First-principles data

- FeGaMn [#62]: DFT-r2SCAN Mn 3d projected DOS at the Fermi level (states/eV per Mn atom) 0.44, Fe 3d projected DOS at the Fermi level (states/eV per Fe atom) 0.72, Ga 4s projected DOS at the Fermi level (states/eV per Ga atom) 0.036, Ga 4p projected DOS at the Fermi level (states/eV per Ga atom) 0.24
- Fe₂Pd₃Rh₃ [#47]: DFT-r2SCAN Fe 3d projected DOS at the Fermi level (states/eV per Fe atom) 0.32, Rh 4d projected DOS at the Fermi level (states/eV per Rh atom) 1.03, Pd 4d projected DOS at the Fermi level (states/eV per Pd atom) 0.58